Simulation summary

VCo2B (No. 62); r²SCAN; largest atomic magnetic moment 0.76 Bohr magnetons; magnetic polarization J 0.00 T; magnitude of the spin polarization at the Fermi level 0.0 %; lowest energy among non-FM spin configurations, referenced to FM -4.7 meV per magnetic atom